Computed values

According to LDA, trigonal HfTiSe2Te2 in No. 156 has a V/N of 24.1 A^3/atom.